Computed values

Task: estimate the PBEsol result for Zr2IrNi (Amm2, no. 38).
Answer: density of states within about 0.2 eV of the Fermi energy 0.774 states/eV per atom and mean carrier speed at the Fermi energy 3.343 10⁵ m/s

Q: What does r2SCAN give for Pd2AlPb3 (Fmm2)?
A: The Debye temperature derived from elastic moduli is 173.0 K.

Task: estimate the r2SCAN result for La2Ni12P7 (P-6, no. 174).
Answer: formation energy from the elements -0.8 eV/atom

Task: estimate the r2SCAN+rVV10 result for LuFeBr (P-3m1, no. 164).
Answer: saturation magnetization 0.20 T and spin polarisation at the Fermi level -28 %

Task: estimate the r2SCAN result for HgZn4S2Te3 (R3m, no. 160).
Answer: lattice constant a 4.178 Å, lattice parameter c 51.74 Å, ρ 5.790 g/cm3 and average nearest-neighbour interatomic distance 2.488 Å

Task: estimate the r2SCAN+rVV10 result for Ag2MgCl6 (P21/c, no. 14).
Answer: E_above_hull 26 meV atom⁻¹, cohesion energy 2.88 eV/atom and ρ 3.63 g/cm3

Task: estimate the r2SCAN result for monoclinic Ba2BiTaO6.
Answer: average volume per atom 16 Å^3/atom

Task: estimate the PET-OMAD-S (machine-learned potential) result for Ba2IrCu (R3m, no. 160) (biaxial ε∥ = -1.5%, (0001) plane).
Answer: lowest optical-branch frequency at the BZ center (negative for an imaginary mode) 52.84 cm⁻¹